Simulation summary

When cubic Ce6TaN8 (space group #225) is calculated with r2SCAN meta-GGA, the unit-cell volume is 978.0 Å³ and the number of formula units Z is 4.

We ran SevenNet-0 (machine-learned potential) on trigonal Rb2NaTa3O9 (space group #164) and found that its cell volume (Z = 1) is 198.2 Å³.

We ran r2SCAN+rVV10 on double perovskite Ca3WO6 and found that its cell volume V (20 atoms) is 254.0 Å³ and its volume per atom is 12.70 Å³.

When tetragonal CuBS2 (space group #122) is calculated with DFT-LDA, the volume of the unit cell is 215.4 Å³, the number of atoms in the cell is 16 and the volume per atom is 13.46 Å³.